First-principles data

crystal & symmetry & theory & result \\
\hline
KCo(CO$_{3}$)(PO$_{4}$) & P$\bar{1}$, No. 2 & r2SCAN+U & closest C–O contact distance 1.22 Å; closest P–O contact distance 1.52 Å; closest Co–O contact distance 1.85 Å; closest K–O contact distance 2.79 Å \\
CsLaSe4 & P4/nbm & r2SCAN+rVV10 shifted to the HSE06 gap & n(0) 2.47; optical dielectric constant 6.11; index of refraction at 589 nm 2.71; birefringence in the long-wavelength limit 0.408; optical anisotropy Δn (589 nm) 0.553; absorption threshold for vertical transitions at α = 1 μm⁻¹ 2.40 eV \\